Computed values

A sheet of Sn2S2SeTe (Pm) (1 layer) was studied in HSE12, where its calculated band-gap energy equals 0.69 eV.

CdZn$_5$Ga$_4$ (R$\bar{3}$m) was studied in HSE, where its calculated band-gap energy equals 0.00 eV.

Li$_2$AgPSe$_4$ (I$\bar{4}$2m) was studied in HSE, where its calculated band-gap energy equals 2.31 eV.

Zn$_9$Be$_2$Mn$_2$As$_2$Te$_{10}$ (P3m1) was studied in HSE, where its calculated band-gap energy equals 0.11 eV.

Within HSE, Ga$_4$AlBN$_6$ (R3) (at a pressure of 4 GPa) is found to have a calculated band-gap energy of 4.23 eV.

Within HSE, Cs4Hf2OF12 (P1) is found to have a calculated band-gap energy of 6.14 eV.

Within GW (G0W0 from r2SCAN), GaBNAs (P-6m2) (-0.5% biaxial strain in the (0001) plane) is found to have a calculated band-gap energy of 0.39 eV.

Within HSE, C32H16I2N8Sn (P-1) is found to have a calculated band-gap energy of 1.40 eV.

Na$_3$ScCl$_6$ (P2$_1$/c) was studied in r2SCAN+rVV10, where its calculated band-gap energy equals 4.47 eV.

RbTlZnBr4 (P21/m) was studied in HSE, where its calculated band-gap energy equals 4.75 eV.

Sc13Hf3 (Amm2) was studied in r²SCAN, where its calculated band-gap energy equals 0.00 eV.

KPb(CO$_3$)$_2$ (C2/c) was studied in r²SCAN, where its calculated band-gap energy equals 0.00 eV.